Calculated properties

Crystal	Space group	Method	Remark	Result
hexagonal Pt3Ni3Ge2Si	P-62m, no. 189	PBEsol+DMFT	-	Sommerfeld coefficient 6.390 mJ/(mol K²)
monoclinic KSn(C2O4)F	P2_1/c, no. 14	r²SCAN+rVV10	-	vibrational entropy at 50 K 26.1 J/(mol K); vibrational entropy at 100 K 73.8 J/(mol K); vibrational entropy at 200 K 151.2 J/(mol K); vibrational entropy at 298 K 207.9 J/(mol K); vibrational entropy at 600 K 329.4 J/(mol K); vibrational entropy at 1000 K 432.0 J/(mol K)
rhombohedral Ti5CO2N2	R-3m, no. 166	r2SCAN	-	hull distance 45 meV/atom; crystal binding energy relative to isolated atoms 6.71 eV atom⁻¹; electronic density of states at the Fermi level N(EF) 0.51 per eV per atom; bare Sommerfeld coefficient 12.0 mJ/(mol K²); density ρ 5.30 g/cm3
orthorhombic Hf2Zr	Cmcm, no. 63	r2SCAN	-	hull distance 19 meV/atom; crystal binding energy relative to isolated atoms 6.13 eV atom⁻¹; electronic density of states at the Fermi level N(EF) 0.64 per eV per atom; bare Sommerfeld coefficient 4.50 mJ/(mol K²); density ρ 10.91 g/cm3; formation energy E_f calculated with spin–orbit coupling (SOC) 0.002 eV atom⁻¹
trigonal SrV2F6	P-31m, no. 162	r²SCAN+U	-	vibrational entropy at 50 K 20.7 J/(mol K); vibrational entropy at 100 K 67.5 J/(mol K); vibrational entropy at 200 K 160.2 J/(mol K); vibrational entropy at 298 K 232.2 J/(mol K); vibrational entropy at 600 K 376.2 J/(mol K); vibrational entropy at 1000 K 488.7 J/(mol K)
tetragonal YPdSb2	P4/nmm, no. 129	r2SCAN	-	hull distance 73 meV/atom; crystal binding energy relative to isolated atoms 4.20 eV atom⁻¹; electronic density of states at the Fermi level N(EF) 0.54 per eV per atom; bare Sommerfeld coefficient 5.08 mJ/(mol K²); density ρ 7.74 g/cm3; formation energy E_f calculated with spin–orbit coupling (SOC) -0.870 eV atom⁻¹
Sc2Zn3Ga2	C2/m	r2SCAN	-	hull distance 78 meV/atom; crystal binding energy relative to isolated atoms 3.05 eV atom⁻¹; electronic density of states at the Fermi level N(EF) 0.40 per eV per atom; bare Sommerfeld coefficient 6.58 mJ/(mol K²); density ρ 5.95 g/cm3
Ge26Se69Te5 glass	-	r²SCAN+rVV10	a learned potential made the glass	S_vib(300 K) 4.91 k_B per atom; zero-point energy (ZPE) 27.9 meV/atom
monoclinic La2SiO5	C2/c, no. 15	r2SCAN	-	isochoric heat capacity CV at T = 50 K 32.8 J/(mol K); isochoric heat capacity CV at T = 100 K 73.6 J/(mol K); isochoric heat capacity CV at T = 200 K 123.2 J/(mol K); isochoric heat capacity CV at T = 298 K 150.4 J/(mol K); isochoric heat capacity CV at T = 600 K 182.4 J/(mol K); isochoric heat capacity CV at T = 1000 K 192.8 J/(mol K)
Nb2AlC MAX phase	P63/mmc	r²SCAN, harmonic	-	r2SCAN phonon entropy Sph(298 K) 83.6 J/(mol K); largest vibrational wavenumber at the Brillouin-zone centre (r2SCAN, LO shift omitted) 634 cm-1; r²SCAN minimum phonon frequency (negative if imaginary, otherwise set to 0) 0 cm-1; r2SCAN frequency of the lowest optical mode at Γ (negative values denote imaginary frequencies) 85 cm-1; r²SCAN mean phonon frequency 318 cm-1; zero-point vibrational energy (ZPVE) from the r2SCAN meta-GGA 59.1 meV/atom
tetragonal K2NbCl6	P4/mnc, no. 128	r²SCAN+rVV10	-	isochoric heat capacity CV at T = 50 K 92.7 J/(mol K); isochoric heat capacity CV at T = 100 K 155.7 J/(mol K); isochoric heat capacity CV at T = 200 K 199.8 J/(mol K); isochoric heat capacity CV at T = 298 K 212.4 J/(mol K); isochoric heat capacity CV at T = 600 K 221.4 J/(mol K); isochoric heat capacity CV at T = 1000 K 223.2 J/(mol K)
tetragonal RbGdTe4	P4/nbm, no. 125	r²SCAN+rVV10	-	vibrational entropy at 50 K 58.2 J/(mol K); vibrational entropy at 100 K 134.4 J/(mol K); vibrational entropy at 200 K 229.2 J/(mol K); vibrational entropy at 298 K 287.4 J/(mol K); vibrational entropy at 600 K 390.6 J/(mol K); vibrational entropy at 1000 K 466.8 J/(mol K)
Sc5Bi3	Pnma	r2SCAN	-	hull distance 0.0 meV/atom; crystal binding energy relative to isolated atoms 4.08 eV atom⁻¹; electronic density of states at the Fermi level N(EF) 0.73 per eV per atom; bare Sommerfeld coefficient 13.68 mJ/(mol K²); density ρ 7.16 g/cm3; formation energy E_f calculated with spin–orbit coupling (SOC) -0.679 eV atom⁻¹
hexagonal Ni3N	P-6m2, no. 187	PBEsol+DMFT	-	Sommerfeld coefficient 28.372 mJ/(mol K²)
orthorhombic LiBaPu2N4	Cmcm, no. 63	r2SCAN	-	hull distance 0.0 meV/atom; crystal binding energy relative to isolated atoms 4.86 eV atom⁻¹; electronic density of states at the Fermi level N(EF) 0.18 per eV per atom; bare Sommerfeld coefficient 3.44 mJ/(mol K²); density ρ 9.59 g/cm3; formation energy E_f calculated with spin–orbit coupling (SOC) -1.258 eV atom⁻¹
rhombohedral NiAuAg2	R3m, no. 160	PBEsol+DMFT	-	Sommerfeld coefficient 12.724 mJ/(mol K²)
tetragonal W2SiP	P4mm, no. 99	r2SCAN	-	hull distance 83 meV/atom; crystal binding energy relative to isolated atoms 6.25 eV atom⁻¹; electronic density of states at the Fermi level N(EF) 0.27 per eV per atom; bare Sommerfeld coefficient 2.60 mJ/(mol K²); density ρ 12.76 g/cm3; formation energy E_f calculated with spin–orbit coupling (SOC) -0.226 eV atom⁻¹
hexagonal Nb2AuC	P6_3/mmc, no. 194	r2SCAN	-	hull distance 0.0 meV/atom; crystal binding energy relative to isolated atoms 6.45 eV atom⁻¹; electronic density of states at the Fermi level N(EF) 0.51 per eV per atom; bare Sommerfeld coefficient 4.80 mJ/(mol K²); density ρ 10.94 g/cm3; formation energy E_f calculated with spin–orbit coupling (SOC) -0.485 eV atom⁻¹
Y3RuBr3	P21/m	r²SCAN+rVV10	-	hull distance 7 meV/atom; crystal binding energy relative to isolated atoms 4.87 eV atom⁻¹; electronic density of states at the Fermi level N(EF) 0.28 per eV per atom; bare Sommerfeld coefficient 4.62 mJ/(mol K²); density ρ 5.13 g/cm3
tetragonal MoIr2Al	P4/mmm, no. 123	PBEsol	-	lowest optical-branch frequency at the BZ center (negative for an imaginary mode) 114.6 cm-1; average linear CTE at 300 K 6.891 ppm/K; heat-capacity-weighted average of the mode Grüneisen parameters at 300 K 2.182; molar heat capacity at constant pressure and 300 K 93.68 J/(mol K); entropy S at T = 298.15 K 118.88 J/(mol K)
cubic Cs2PtH6	Fm-3m, no. 225	r2SCAN	-	vibrational entropy at 50 K 52.2 J/(mol K); vibrational entropy at 100 K 99.9 J/(mol K); vibrational entropy at 200 K 157.5 J/(mol K); vibrational entropy at 298 K 199.8 J/(mol K); vibrational entropy at 600 K 297.9 J/(mol K); vibrational entropy at 1000 K 389.7 J/(mol K)
BaAuAl	P213	r2SCAN	-	hull distance 0.0 meV/atom; crystal binding energy relative to isolated atoms 3.72 eV atom⁻¹; electronic density of states at the Fermi level N(EF) 0.22 per eV per atom; bare Sommerfeld coefficient 1.59 mJ/(mol K²); density ρ 6.98 g/cm3; formation energy E_f calculated with spin–orbit coupling (SOC) -0.725 eV atom⁻¹
tetragonal LiSrSnN	I4mm, no. 107	r2SCAN	-	hull distance 5 meV/atom; crystal binding energy relative to isolated atoms 3.46 eV atom⁻¹; electronic density of states at the Fermi level N(EF) 0.21 per eV per atom; bare Sommerfeld coefficient 1.96 mJ/(mol K²); density ρ 4.74 g/cm3; formation energy E_f calculated with spin–orbit coupling (SOC) -0.602 eV atom⁻¹
monoclinic La3Fe6SiGe2	C2/m, no. 12	PBEsol+DMFT	-	Sommerfeld coefficient 272.9 mJ/(mol K²)